Compound, Space group, Functional, Remark, Result
RbMnCrF6, "F-43m, cubic", r2SCAN meta-GGA, -, total magnetic moment per formula unit 8.00 μB
Zr3Pt, "Pm-3n, cubic", r2SCAN meta-GGA, -, total magnetic moment 0.00 μB per formula unit
La3SnB, "Pm-3m, cubic", r2SCAN+rVV10, -, magnetic moment per formula unit 0.00 μB
Sr2CaONF, "Imm2, orthorhombic", r2SCAN meta-GGA, -, net magnetic moment 0.00 μB per formula unit
BaCrF6, "R-3m, rhombohedral", DFT (PBEsol), -, total magnetization per formula unit 2.0 μ_B
CsGdS2, "P63/mmc, hexagonal", DSH, other calculations of this phase find no net moment, magnetic moment per formula unit 7.0 μB
CoFe, "Cmmm, orthorhombic", r2SCAN meta-GGA, -, total spin moment per formula unit 4.76 μB
Ba3CaCr4(PO4)8, "C2, monoclinic", HSE06 hybrid DFT, the magnetic order is undecided, net moment 8.00 μB/formula unit
FeCuSn, "F-43m, cubic", r2SCAN meta-GGA, -, magnetic moment 0.00 μB per formula unit
PrP2 (praseodymium diphosphide), "P21/c, monoclinic", DFT (PBE), 4f moments left out, total spin moment 0.00 μB per formula unit
NiAuPd3Ag, "P-6m2, hexagonal", AM05, another spin order may be lower, total magnetic moment 1.13 μB/formula unit
ZrMn2, Fd-3m, DFT (PBEsol), -, total spin moment 1.37 μB/formula unit
CaZnSnP2, "P63mc, hexagonal", r2SCAN+rVV10, -, total magnetization per formula unit 0.00 μ_B
Sc3CrC4, "Immm, orthorhombic", r2SCAN meta-GGA, -, magnetic moment per formula unit 0.00 μB
CaYRh2, "P4/mmm, tetragonal", r2SCAN+rVV10, -, magnetic moment 0.00 μB per formula unit
Ba2AuO3, "C2/m, monoclinic", r2SCAN meta-GGA, -, net moment 0.00 μB/formula unit
Au2ICl3, "P3112, trigonal", r2SCAN meta-GGA, -, net moment 0.00 μB/formula unit
AgCrSnSe4, "Imma, orthorhombic", DFT-LDA, other calculations of this phase find no net moment, total spin moment 2.96 μB per formula unit
Ti3NbPb2C2, P3m1, r2SCAN+rVV10, -, total moment μ_tot 0.00 μB per formula unit
KBiSi2O4, "P-3m1, trigonal", r2SCAN meta-GGA, -, net magnetic moment 0.00 μB per formula unit
Pt4CoAl3, "P3m1, trigonal", DFT (PBEsol), another spin order may be lower, magnetic moment per formula unit 1.09 μB
Co2Mn5VO12, "C2/m, monoclinic", r2SCAN meta-GGA, another spin order may be lower, total magnetic moment 26.0 μB/formula unit
Hf3In6Sn3B4, "P-3m1, trigonal", r2SCAN meta-GGA, -, total moment μ_tot 0.00 μB per formula unit
CrTi3Se6, "R-3, rhombohedral", r2SCAN meta-GGA, -, net magnetic moment 0.00 μB/formula unit
In2GeS, "P-4m2, tetragonal", r2SCAN+rVV10, -, total magnetic moment 0.00 μB per formula unit
Ba4Ta4O11, "P4/mmm, tetragonal", r2SCAN meta-GGA, -, total spin moment 0.00 μB/formula unit
Co7Au, "Fm-3m, cubic", revTPSS, another spin order may be lower, net magnetic moment 12.33 μB per formula unit
Sc2Ga2Te5, "P3m1, trigonal", r2SCAN+D4, -, magnetic moment per formula unit 0.00 μB
LaAuO3, "Pbcm, orthorhombic", r2SCAN meta-GGA, -, magnetic moment 0.00 μB/formula unit
Fe3CoAl4, "Cmmm, orthorhombic", r2SCAN meta-GGA, -, total moment μ_tot 0.00 μB per formula unit
HfRu4Zn2Ge, "P4/mmm, tetragonal", r2SCAN meta-GGA, -, total spin moment per formula unit 1.09 μB
MgMnNi2, "P4/mmm, tetragonal", r2SCAN meta-GGA, -, total moment μ_tot 5.02 μB per formula unit